r2SCAN meta-GGA run on AgPu2F8 (No. 12) finished: magnetic moment at the Pu site = 3.99 μB
r2SCAN meta-GGA run on RhPd2Pt3 (P4/mmm) finished: magnetic moment at the Rh site = 1.07 μB, magnetic moment at the Pd site = 0.29 μB